Formula & Symmetry & Functional & Density [g/cm³] & Energy above competing phases [meV/atom] & Cohesive energy [eV/atom] \\
\hline
MgCuAs & I-4c2 & r2SCAN & 5.44 & 31 & 3.24 \\